Computed values

Mn2FeNi in Pmm2, #25, at a pressure of 2 GPa | HSE06 | lowest optical phonon frequency at Γ (imaginary shown as negative): 148.3 1/cm
Sc4ZrCu in P4/mmm, #123 | SevenNet-l3i5 (machine-learned potential) | lowest optical phonon frequency at Γ (imaginary shown as negative): 65.34 1/cm
Mo3S3Se2Te in Cm, +0.75% biaxial strain in the (001) plane | rVV10 | lowest optical phonon frequency at Γ (imaginary shown as negative): 88.73 1/cm
MgHgZn3S5 in R3m | r2SCAN | lowest optical phonon frequency at Γ (imaginary shown as negative): 27.08 1/cm | isotropic average of the lattice thermal conductivity tensor at 300 K: 3.203 W/(m K) | in-plane (⊥ c) lattice thermal conductivity at 300 K: 4.355 W/(m K) | average lattice thermal conductivity of the isotopically pure crystal at 300 K: 3.338 W/(m K)
Mg2AsPS6 in R3, #146 | HSE06+D3(BJ) | lowest optical phonon frequency at Γ (imaginary shown as negative): 97.06 1/cm
HfZrTi2S8 in P3m1, #156, -3% [11-20] uniaxial strain, lateral dimensions fixed | rVV10 | lowest optical phonon frequency at Γ (imaginary shown as negative): -28.00 1/cm
wurtzite BeO, (10-10) biaxial strain, ε = -1% | PBEsol | lowest optical phonon frequency at Γ (imaginary shown as negative): 323.2 1/cm | average high-frequency dielectric constant: 3.120 | n_∞ (orientational average): 1.766; vs experiment: unstrained BeO (P63mc): electronic permittivity 2.93 (infrared Lorentz oscillator parameter); unstrained BeO (bromellite (wurtzite type), P63mc): refractive index 1.719 (at 589 nm)
Rb2SnSb2 in Ibam, #72 | SevenNet-0+D3(BJ) (machine-learned potential) | lowest optical phonon frequency at Γ (imaginary shown as negative): 36.17 1/cm